First-principles data

calcite-type magnesium carbonate, for T = 600 K by r²SCAN -> lattice thermal conductivity 8.1 W/(m K), isotopically pure lattice thermal conductivity 8.2 W/(m K), lattice thermal conductivity in 100 nm grains 7.1 W/(m K), lattice thermal diffusivity 2.2 mm²/s, isochoric heat capacity 3.64 MJ/(m³ K), heat capacity weighted anharmonic linewidth percent of frequency 2.5
Ga3Zn4PdLa2 (P-4m2) by r²SCAN -> interband ε2 (3 eV) 12, interband ε2 (5 eV) 7.8
CdGa4As4Se (R3m), Se vacancy, in the growth that favours it most by r2SCAN with HSE06 band edges -> formation energy with Fermi level at valence band top (charge +2) 0.77 eV, formation energy with Fermi level at valence band top (charge 0) 0.71 eV, formation energy with Fermi level at valence band top (charge -1) 1.67 eV, formation energy with Fermi level at valence band top (charge -2) 2.89 eV
UCdBa2S5 (Cmc21) by r2SCAN+rVV10 shifted to the HSE06 gap -> refractive index at long wavelengths 2.31, electronic permittivity 5.33, refractive index at 589 nm 2.47, birefringence at long wavelengths 0.150, onset of direct absorption at 1 per μm 2.28 eV